Simulation summary

Task: estimate the r2SCAN meta-GGA result for MgRh2Ga2 [#127].
Answer: unscreened free-carrier plasma energy ħω_p 4.95 eV, smallest principal value of unscreened ħω_p 4.73 eV, LSPR quality factor −ε′/ε″ (λ = 633 nm) 0.07, total solar absorptance of an opaque surface 46 % and daylight transmission at 10 nm thickness 30 %

Q: What does r2SCAN meta-GGA give for ZrTi3C2Sb2 [#156]?
A: The unscreened free-carrier plasma energy ħω_p is 4.66 eV, the smallest principal value of unscreened ħω_p is 3.46 eV, the energy of the lowest plasmon mode is 18.84 eV, the LSPR quality factor −ε′/ε″ (λ = 633 nm) is 0.18, the total solar absorptance of an opaque surface is 43 % and the daylight transmission at 10 nm thickness is 31 %.

Task: estimate the r2SCAN meta-GGA result for Y3RuIn2 [#65].
Answer: unscreened free-carrier plasma energy ħω_p 2.91 eV, smallest principal value of unscreened ħω_p 2.72 eV, energy of the lowest plasmon mode 12.65 eV, total solar absorptance of an opaque surface 45 %, daylight transmission at 10 nm thickness 25 % and spectral width of the hyperbolic regime 0.00 eV

Task: estimate the r2SCAN meta-GGA result for Sc3Ir4Zn [#166].
Answer: unscreened free-carrier plasma energy ħω_p 5.73 eV, smallest principal value of unscreened ħω_p 5.66 eV, energy of the lowest plasmon mode 12.98 eV, LSPR quality factor −ε′/ε″ (λ = 633 nm) 0.32, total solar absorptance of an opaque surface 40 % and daylight transmission at 10 nm thickness 32 %